formula & symmetry & case & method & direction-averaged lattice contribution to the thermal conductivity at 300 K from Boltzmann transport theory at the r2SCAN level [W m⁻¹ K⁻¹] & minimum principal component of κ_ph(300 K) from the BTE at the r²SCAN level [W m⁻¹ K⁻¹] & lattice thermal conductivity anisotropy ratio κ_max/κ_min at 300 K (BTE, r2SCAN) & mean relative phonon linewidth at 300 K (BTE, r2SCAN) [%] & wave-like tunneling fraction of the lattice thermal conductivity at 300 K from the Boltzmann transport equation with r2SCAN [%] & r²SCAN κ_l,avg at T = 300 K and grain size d = 20 nm [W m⁻¹ K⁻¹] \\
\hline
Sn2Ac2O7 & #227 & temperature: 300, grain: 20 & Boltzmann equation in r²SCAN & 6.82 & 6.82 & 1.00 & 1.91 & 6.32 & 2.4 \\